First-principles data

Mo2ZrSi2 [I4/mmm]
functional: PBEsol
conventional cell volume: 161.5 Å³
number of formula units Z: 2

Mg2 Ni1 Pt9 [P4/mmm, #123]
functional: r2SCAN
volume of the unit cell: 177.8 Å³
number of atoms in the cell: 12

In1 Pa1 Tc1 [C2/m, #12]
functional: r2SCAN
unit cell volume (Z = 4): 265.1 Å³

As4 Pd1 Pt3 Zr3 [Cm, #8]
functional: HSE06
volume of the unit cell (Z = 2): 449.7 Å³

Mg3 Se5 Te1 Zn3 [P3m1, #156]
functional: r2SCAN
unit cell volume: 306.0 Å³
number of atoms in the cell: 12

Al4 Co2 Rh1 [R3̄m, #166]
functional: optPBE-vdW
unit cell volume (hexagonal axes): 287.8 Å³
number of formula units Z: 3

Ag2 Al3 La2 [Cmcm, #63]
functional: r2SCAN
volume of the unit cell: 661.9 Å³
number of formula units Z: 4

Gd1 H6 N3 [R3̄c, #167]
functional: r2SCAN+rVV10
unit-cell volume (hexagonal axes, Z = 6): 546.6 Å³